We ran PBEsol on Ga2PAs in C2/m and found that its unit-cell volume is 344.7 Å³, its number of atoms in the cell is 16 and its volume per atom is 21.54 Å³.

We ran PBE on In2AsSb in Pmc21, #26 and found that its unit cell volume is 263.9 Å³, its number of formula units Z is 2 and its volume per atom is 32.99 Å³.

We ran PET-OMat-S (machine-learned potential) on Ba4Si2Te5S3 in P1 and found that its volume of the unit cell is 511.1 Å³ and its number of formula units Z is 1.

We ran r2SCAN+D3(BJ)-ATM on ordered In0.75Ga0.25As0.5P0.5 in Pmm2, #25 and found that its unit cell volume (8 atoms) is 202.4 Å³.

We ran PBEsol on Ba2RuInO6 in Fm-3m, #225 (remark: not the ground state) and found that its cell volume V (Z = 4) is 545.8 Å³.

We ran PET-OMAD-S (machine-learned potential) on SrCuRhSb2 in P4/nmm and found that its volume of the conventional unit cell is 217.9 Å³, its number of formula units Z is 2 and its volume per atom is 21.79 Å³.

We ran PBEsol on Ca4NSbBr2 in I-4m2, #119 and found that its unit-cell volume (Z = 2) is 415.0 Å³ and its volume per atom is 25.94 Å³.

When K2GeAs2 in Ibam is calculated with PBE, the unit cell volume (Z = 4) is 638.6 Å³.

When Y2ZnIn in Amm2 is calculated with PBEsol, the conventional cell volume (8 atoms) is 197.0 Å³.

We ran r²SCAN on MoNi3 in Pmmn and found that its unit cell volume (Z = 2) is 92.48 Å³ and its volume per atom is 11.56 Å³.

When beta-NaFeO2-type LiInSe2 is calculated with SevenNet-l3i5+D3(BJ) (machine-learned potential), the unit cell volume (Z = 4) is 413.2 Å³ and the volume per atom is 25.83 Å³.

When perovskite YTiO3 in Pnma is calculated with SCAN, the unit cell volume (20 atoms) is 229.2 Å³ and the volume per atom is 11.46 Å³.

We ran r²SCAN on L10 AuPd and found that its cell volume is 32.56 Å³ and its number of formula units Z is 1.

When Ru2CoPtNi2 in P4mm, #99 is calculated with PBEsol, the cell volume is 72.95 Å³, the number of formula units Z is 1 and the volume per atom is 12.16 Å³.

When ZnCu2In2S5 in P1 is calculated with r²SCAN, the unit cell volume is 418.2 Å³ and the number of atoms in the cell is 20.

When Sn2OFBr in Cmme, #67 is calculated with LDA, the volume of the unit cell (Z = 4) is 383.8 Å³ and the volume per atom is 19.19 Å³.

When Cs8Nb2O9 in P-1, #2 is calculated with r²SCAN, the conventional cell volume is 502.0 Å³ and the number of atoms in the cell is 19.

We ran rVV10 on Hf2TaS5Te in P3m1, #156 and found that its unit-cell volume (9 atoms) is 206.9 Å³.

When CrZrN2 in P4/mmm is calculated with PBEsol, the volume of the unit cell (Z = 1) is 42.14 Å³.

When CaLaSnH in P4/nmm, #129 is calculated with r²SCAN, the unit cell volume is 197.9 Å³ and the number of atoms in the cell is 8.

We ran r2SCAN+rVV10 on Mg3Ir2ZnSi2 in P3m1, #156 and found that its unit-cell volume is 127.3 Å³, its number of formula units Z is 1 and its volume per atom is 15.91 Å³.

We ran r²SCAN on FePd in Pm-3m, #221 (remark: not the ground state) and found that its cell volume is 28.13 Å³ and its number of formula units Z is 1.

When V3NiP2 in Pmc21, #26 is calculated with r²SCAN, the volume of the unit cell is 146.0 Å³ and the number of formula units Z is 2.

When MgPt2Si2 in C2/m, #12 is calculated with PBEsol, the volume of the conventional unit cell (10 atoms) is 163.5 Å³ and the volume per atom is 16.35 Å³.

We ran LDA on SrPdH6 in R-3m, #166 and found that its unit cell volume (hexagonal axes) is 224.6 Å³ and its number of formula units Z is 3.

We ran RPBE on NbFeSb half-Heusler and found that its volume of the unit cell (Z = 4) is 215.4 Å³.

When SnPo in F-43m, #216 is calculated with PET-MAD-S 1.6 (machine-learned potential), the unit cell volume (Z = 4) is 381.5 Å³.

When CuAgSn8 in C222, #21 is calculated with PBEsol, the unit-cell volume (20 atoms) is 483.0 Å³.

When CuSnOF7 in Pc, #7 is calculated with r2SCAN+rVV10, the cell volume V is 971.2 Å³ and the number of atoms in the cell is 80.

When K2MgTe2 in Ibam is calculated with r2SCAN+rVV10, the conventional cell volume (20 atoms) is 739.0 Å³ and the volume per atom is 36.95 Å³.

When NaYPb in F-43m, #216 is calculated with r²SCAN, the unit cell volume (Z = 4) is 387.4 Å³ and the volume per atom is 32.28 Å³.

We ran r2SCAN+rVV10 on MgZrTe3 in P2/m, #10 and found that its cell volume V is 583.4 Å³ and its number of atoms in the cell is 20.